DFT results

compound & space group & method & remark & result \\
\hline
sodium monophosphide & P212121 & r2SCAN & - & elastic constant (C11) 59.7 GPa; elastic constant (C12) 20.6 GPa; elastic constant (C13) 19.9 GPa; elastic constant (C22) 48.9 GPa; elastic constant (C23) 15.7 GPa; elastic constant (C33) 51.0 GPa \\
P63/mmc Be(10-11) on I4/mmm Ca4As2O(101), fit 3 & - & r²SCAN+rVV10 & this method failed a lab check: work of separation & work of separation 1.46 J/m² \\
Nb-V-Ga compound NbV2Ga & P4/mmm & r2SCAN & The state that began with all its spins parallel has lost its moments, and lies 107 meV per spin above this order in r2SCAN, which is far less than parallel spins do in the model. So its spins don't follow the model, and none of these values can be relied on & Neel temperature 1830 K; mean field temperature 2280 K; Curie Weiss temperature -1280 K; magnon bandwidth 791 meV; fastest magnon speed 200 km/s \\
barium strontium titanium oxide Ba2SrTi2O7 & I4/mmm & r2SCAN & - & hole mass (in the ab plane) 3.6 m_e; hole mass (along c) 13 m_e \\
niobium vanadium oxide NbVO5 & P4/nmm & HSE06 & - & calculated least direct gap 3.08 eV; calculated band gap with spin-orbit coupling 3.08 eV \\
NaZnInF4 & P21/m & r2SCAN & - & energy above hull 43 meV/atom; cohesive energy 3.68 eV/atom; density 4.46 g/cm³ \\
BaAg2Zn2 & P-1 & r2SCAN & - & resistivity times mean free path along worst axis 25.8 ×10⁻¹⁶ Ω m² \\
potassium plumbate & P63/mcm & HSE06 & - & calculated band gap 2.42 eV \\
Sc-Ru-Ga compound ScRu6Ga5 & Immm & r2SCAN & - & states at the Fermi level 0.73 per eV per atom \\
Mn-Co-Zn compound MnCo3Zn & Cmcm & r2SCAN & - & calculated band gap 0.00 eV \\
MnGeO3 & C2/c & r²SCAN+U & - & rms displacement at 298 K (Mn, a) 0.092 Å; rms displacement at 298 K (Mn, b) 0.084 Å; rms displacement at 298 K (Mn, c) 0.080 Å; rms displacement at 298 K (Ge, a) 0.066 Å; rms displacement at 298 K (Ge, b) 0.073 Å; rms displacement at 298 K (Ge, c) 0.068 Å \\
cesium potassium indium chloride CsK3In2Cl6 & C2/m & r²SCAN+rVV10 shifted to the HSE06 gap & - & refractive index at long wavelengths 1.77; electronic permittivity 3.13; refractive index at 589 nm 1.82; birefringence at long wavelengths 0.004; birefringence at 589 nm 0.003; Abbe number 20 \\
C10H19Br2N3 & P21 & HSE06 & - & calculated least direct gap 4.16 eV; calculated band gap with spin-orbit coupling 4.06 eV \\
La-Y-Bi compound LaYBi2 & R-3m & N12 & - & density of states within about 0.4 eV of the Fermi level 0.259 states/eV per atom \\
Ba-La-Au-Zn compound BaLaAu2Zn2 & P-3m1 & r2SCAN & - & permittivity at 633 nm (ε1) -13; permittivity at 633 nm (ε2) 10 \\
3R-silver ferrite & - & r²SCAN+U & - & net moment 0.00 μB per atom \\